Computed values

crystal, symmetry, theory, result
LaN4Zr3, No. 194, r²SCAN, electric field gradient V_zz at La -28.0 ×10²¹ V/m²; EFG asymmetry (La) 0.00; size of the La NMR quadrupolar coupling C_Q 139 MHz; frequency of the uppermost La NQR line 29.8 MHz
Cu2Se2SiTe2Zn, No. 5, r²SCAN, electric field gradient V_zz at Se 24.1 ×10²¹ V/m²; EFG asymmetry (Se) 0.52
dihafnium nitride (Hf2N), No. 136, r²SCAN, electric field gradient V_zz at Hf 21.1 ×10²¹ V/m²; EFG asymmetry (Hf) 0.43; size of the Hf NMR quadrupolar coupling C_Q 1720 MHz; frequency of the uppermost Hf NQR line 362 MHz; electric field gradient V_zz at N -0.33 ×10²¹ V/m²; EFG asymmetry (N) 0.15
AuNSc3, No. 74, r²SCAN, electric field gradient V_zz at N -0.13 ×10²¹ V/m²; EFG asymmetry (N) 0.55; size of the N NMR quadrupolar coupling C_Q 0.063 MHz; frequency of the uppermost N NQR line 0.056 MHz
F6Fr2NaSc, No. 225, r²SCAN, electric field gradient V_zz at Fr 0.00 ×10²¹ V/m²; electric field gradient V_zz at Na 0.00 ×10²¹ V/m²; electric field gradient V_zz at Sc 0.00 ×10²¹ V/m²; electric field gradient V_zz at F 3.26 ×10²¹ V/m²; EFG asymmetry (F) 0.00
F6K2LuNa, No. 225, r²SCAN, electric field gradient V_zz at K 0.00 ×10²¹ V/m²; electric field gradient V_zz at Na 0.00 ×10²¹ V/m²; electric field gradient V_zz at Lu 0.00 ×10²¹ V/m²; electric field gradient V_zz at F 0.42 ×10²¹ V/m²; EFG asymmetry (F) 0.00
IrO4Sn, No. 65, r²SCAN, electric field gradient V_zz at Sn -6.02 ×10²¹ V/m²; EFG asymmetry (Sn) 0.54
CaZrSi6O15·2H2O, No. 12, r²SCAN, electric field gradient V_zz at Ca 2.17 ×10²¹ V/m²; EFG asymmetry (Ca) 0.32; size of the Ca NMR quadrupolar coupling C_Q 2.14 MHz; frequency of the uppermost Ca NQR line 0.453 MHz; electric field gradient V_zz at Zr -8.80 ×10²¹ V/m²; EFG asymmetry (Zr) 0.77
Au12Cu6Ni, No. 148, r²SCAN, electric field gradient V_zz at Cu 0.58 ×10²¹ V/m²; EFG asymmetry (Cu) 0.81; size of the Cu NMR quadrupolar coupling C_Q 3.10 MHz; frequency of the uppermost Cu NQR line 1.71 MHz
Co4MnMo, No. 216, r²SCAN, electric field gradient V_zz at Mo 0.00 ×10²¹ V/m²; electric field gradient V_zz at Mn 0.00 ×10²¹ V/m²; electric field gradient V_zz at Co -5.36 ×10²¹ V/m²; EFG asymmetry (Co) 0.00; size of the Co NMR quadrupolar coupling C_Q 54.4 MHz; frequency of the uppermost Co NQR line 11.7 MHz
AsRh2Sr2, No. 15, r²SCAN, electric field gradient V_zz at Sr 8.97 ×10²¹ V/m²; EFG asymmetry (Sr) 0.91; size of the Sr NMR quadrupolar coupling C_Q 66.1 MHz; frequency of the uppermost Sr NQR line 10.2 MHz; electric field gradient V_zz at Rh -10.8 ×10²¹ V/m²; EFG asymmetry (Rh) 0.60
Hf2Pd4Si4Zr, No. 71, r²SCAN, electric field gradient V_zz at Hf 9.72 ×10²¹ V/m²; EFG asymmetry (Hf) 0.98; size of the Hf NMR quadrupolar coupling C_Q 792 MHz; frequency of the uppermost Hf NQR line 152 MHz; electric field gradient V_zz at Zr -3.92 ×10²¹ V/m²; EFG asymmetry (Zr) 0.72
Mn3S6Ti, No. 146, r²SCAN, electric field gradient V_zz at Ti 0.81 ×10²¹ V/m²; EFG asymmetry (Ti) 0.00; size of the Ti NMR quadrupolar coupling C_Q 4.82 MHz; frequency of the uppermost Ti NQR line 1.03 MHz
NbSn3, No. 44, r²SCAN, electric field gradient V_zz at Nb 6.94 ×10²¹ V/m²; EFG asymmetry (Nb) 0.62; size of the Nb NMR quadrupolar coupling C_Q 53.7 MHz; frequency of the uppermost Nb NQR line 8.66 MHz
La2Pt4Zn5, No. 69, r²SCAN, electric field gradient V_zz at La 19.6 ×10²¹ V/m²; EFG asymmetry (La) 0.22; size of the La NMR quadrupolar coupling C_Q 97.6 MHz; frequency of the uppermost La NQR line 20.8 MHz
Ca2Rh3Ir, P63/mmc, r²SCAN, electric field gradient V_zz at Ca 0.49 ×10²¹ V/m²; EFG asymmetry (Ca) 0.00; size of the Ca NMR quadrupolar coupling C_Q 0.485 MHz; frequency of the uppermost Ca NQR line 0.104 MHz; electric field gradient V_zz at Rh 3.08 ×10²¹ V/m²
C2H10Li2N2O8S2, No. 15, r2SCAN+rVV10, electric field gradient V_zz at N 2.45 ×10²¹ V/m²; EFG asymmetry (N) 0.24; size of the N NMR quadrupolar coupling C_Q 1.21 MHz; frequency of the uppermost N NQR line 0.980 MHz; electric field gradient V_zz at S -2.19 ×10²¹ V/m²; EFG asymmetry (S) 0.17
Zr2NiPtCu2In2, P-4m2, r²SCAN, electric field gradient V_zz at Zr -2.13 ×10²¹ V/m²; EFG asymmetry (Zr) 0.64; size of the Zr NMR quadrupolar coupling C_Q 9.07 MHz; frequency of the uppermost Zr NQR line 2.54 MHz; electric field gradient V_zz at Ni 0.24 ×10²¹ V/m²; EFG asymmetry (Ni) 0.00
C6ClLa2N6O6Rb, No. 176, r²SCAN, electric field gradient V_zz at Rb -7.58 ×10²¹ V/m²; EFG asymmetry (Rb) 0.00; size of the Rb NMR quadrupolar coupling C_Q 24.5 MHz; frequency of the uppermost Rb NQR line 12.2 MHz; electric field gradient V_zz at La 3.51 ×10²¹ V/m²; EFG asymmetry (La) 0.00
ScNi2RuC, P4/mmm, r²SCAN, electric field gradient V_zz at Sc 2.62 ×10²¹ V/m²; EFG asymmetry (Sc) 0.00; size of the Sc NMR quadrupolar coupling C_Q 13.9 MHz; frequency of the uppermost Sc NQR line 2.98 MHz; electric field gradient V_zz at Ni -1.89 ×10²¹ V/m²; EFG asymmetry (Ni) 0.06
ZrRuRhPt, Pmmm, r²SCAN, electric field gradient V_zz at Rh -3.63 ×10²¹ V/m²; EFG asymmetry (Rh) 0.30
AlZnZr4, No. 97, r²SCAN, electric field gradient V_zz at Zr 5.63 ×10²¹ V/m²; EFG asymmetry (Zr) 1; size of the Zr NMR quadrupolar coupling C_Q 23.9 MHz; frequency of the uppermost Zr NQR line 6.34 MHz; electric field gradient V_zz at Zn 3.47 ×10²¹ V/m²; EFG asymmetry (Zn) 0.00
Ti5Rh3, Im-3m, r²SCAN, electric field gradient V_zz at Rh -10.3 ×10²¹ V/m²; EFG asymmetry (Rh) 0.00
BrCl2Fe, No. 74, r2SCAN+U+rVV10, electric field gradient V_zz at Fe 2.71 ×10²¹ V/m²; EFG asymmetry (Fe) 0.11; electric field gradient V_zz at Br 19.2 ×10²¹ V/m²; EFG asymmetry (Br) 0.52; size of the Br NMR quadrupolar coupling C_Q 144 MHz; frequency of the uppermost Br NQR line 74.9 MHz